When CdMn₅Al₄As₄Se₆ (Pm) is calculated with HSE06 hybrid DFT, the calculated direct gap E_g^dir is 2.44 eV.

We ran HSE06 hybrid DFT on Hf7TeO16 (P21) and found that its calculated direct gap E_g^dir is 4.31 eV.

When Pr₂PuN₄ (Pbam) is calculated with HSE06 hybrid DFT (remark: 4f levels left out), the calculated direct gap E_g^dir is 1.91 eV.

We ran HSE06+D3 on potassium silyl (KSiH₃) (Pnma) and found that its calculated direct gap E_g^dir is 3.00 eV, its crystallographic density D_x is 1.58 g/cm³ and its E_compound − E_competing phases is 58 meV per atom.

When Ca₃Nb₄O₁₂F₂ (R-3m) is calculated with HSE06 hybrid DFT, the calculated direct gap E_g^dir is 4.53 eV.

We ran HSE06 hybrid DFT on half-Heusler ZrCoSb (F-43m) and found that its calculated direct gap E_g^dir is 2.53 eV.

We ran HSE06 hybrid DFT on La₂Cu(SeO₃)₄ (P2₁/c) and found that its calculated direct gap E_g^dir is 4.16 eV.

We ran HSE06 hybrid DFT on TlV(SeO₄)₂ (C2/m) and found that its calculated direct gap E_g^dir is 3.17 eV and its calculated energy gap including spin-orbit interaction is 3.14 eV.